Computed values

According to vdW-DF3-opt2, YTaN2O (space group Pmc2_1, #26) has a cell volume of 125.7 Å³, a number of atoms in the cell of 10 and a volume per atom of 12.57 Å³.

According to PBEsol+D3, copper monoselenide (space group P4_2/mmc, #131) has a cell volume (4 atoms) of 79.32 Å³.

At the DFT-r2SCAN level, Ti5AlSb2 (space group I4/mcm) shows a cell volume of 569.6 Å³, a number of formula units Z of 4 and a volume per atom of 17.80 Å³.

According to r2SCAN+rVV10, RaTeCl6 (space group R-3m, #166) has a cell volume (hexagonal axes) of 692.6 Å³ and a number of formula units Z of 3.

According to r2SCAN+rVV10, Rb11Bi5O12 (space group Cm, #8) has a cell volume (Z = 2) of 1337 Å³ and a volume per atom of 23.88 Å³.

At the DFT-r2SCAN level, CsInSn2S6 (space group P-31m, #162) shows a cell volume (10 atoms) of 309.8 Å³.

At the SevenNet-0 (machine-learned potential) level, AsRhF6 (space group R-3, #148) shows a cell volume (hexagonal axes) of 330.3 Å³ and a number of atoms in the cell of 24.

According to r2SCAN+rVV10, Cu2Bi4Te (space group R-3m) has a cell volume (hexagonal axes, Z = 3) of 625.4 Å³ and a volume per atom of 29.78 Å³.